First-principles data

formula, symmetry, method, result
Au3Ga2Al, Pmmn, r2SCAN, mean Bader charge (Au) -1.04 e; mean Bader charge (Ga) 0.63 e; mean Bader charge (Al) 1.87 e
BaPt(SO4)2, "C2/m, no. 12", r2SCAN, mean Bader charge (Ba) 1.74 e; mean Bader charge (Pt) 1.04 e; mean Bader charge (S) 4.04 e; mean Bader charge (O) -1.36 e
Au6InSn, "P4/mmm, no. 123", r2SCAN, mean Bader charge (Au) -0.28 e; mean Bader charge (In) 0.93 e; mean Bader charge (Sn) 0.78 e
PuSe2IBr, "P-1, no. 2", r2SCAN+rVV10, mean Bader charge (Pu) 1.83 e; mean Bader charge (Se) -0.36 e; mean Bader charge (I) -0.51 e; mean Bader charge (Br) -0.61 e